Computed values

wurtzite ZnO (space group P63mc), ion: H, by: interstitial, directions: 3 by r2SCAN (on a learned potential's structures, which DFT didn't relax again where its forces were small, with any size correction from that potential's own relaxations) => 3D percolation barrier for interstitial H migration 0.742 eV